According to DFT-r2SCAN, SrSbF7 in P-1, No. 2 (300 K) has a 50% quantile of the κL-weighted phonon frequency distribution for a 100 nm grain size of 39 cm⁻¹ and a 90% quantile of the κL-weighted phonon frequency distribution for a 100 nm grain size of 198 cm⁻¹.
According to r2SCAN+U, ZnCoSi2O6 in C2/c, No. 15 (300 K) has a 50% quantile of the κL-weighted phonon frequency distribution for a 100 nm grain size of 88 cm⁻¹ and a 90% quantile of the κL-weighted phonon frequency distribution for a 100 nm grain size of 337 cm⁻¹.